Calculated properties

GeSi4C2 (R3m, No. 160) | PET-OMAD-S (machine-learned potential) | frequency of the lowest Γ-point optical mode (negative values denote imaginary frequencies): 64.79 cm⁻¹
Ni2Ru2Ir (P2_1/m, No. 11), 193Ir Mössbauer spectroscopy | r2SCAN meta-GGA | isomer shift (IS) at the Ir site relative to Ir metal: 1.29 mm/s